DFT results

We ran r2SCAN on ordered Mg0.5Zn0.5S (space group Cm) and found that its C11 is 119 GPa, its C12 is 37.6 GPa, its C13 is 49.3 GPa, its C22 is 113 GPa, its C23 is 52.4 GPa and its C33 is 104 GPa.
When La2Sc4Si3O2 (space group I4/mmm) is calculated with r2SCAN, the C11 is 185 GPa, the C12 is 82.1 GPa, the C13 is 36.7 GPa, the C33 is 151 GPa, the C44 is 50.6 GPa and the C66 is 98.0 GPa.
We ran r2SCAN on RuSbTe (space group P21) and found that its C46 is -22.5 GPa.
When Sr2RhCuAl4 (space group Amm2) is calculated with r2SCAN, the C11 is 119 GPa, the C12 is 43.6 GPa, the C13 is 29.1 GPa, the C22 is 139 GPa, the C23 is 24.0 GPa and the C33 is 79.5 GPa.